Simulation summary

We ran an independent-particle absorption spectrum (r²SCAN, shifted to HSE06's gap) on monoclinic NbAlO$_{4}$ (gap: HSE06, wavelength: 589, thickness: 500) and found that its theoretical optical absorption edge minus bandgap is 0.25 eV, its real part of the complex refractive index at 589 nm is 2.01 and its refractive-index anisotropy at 589 nm is 0.080.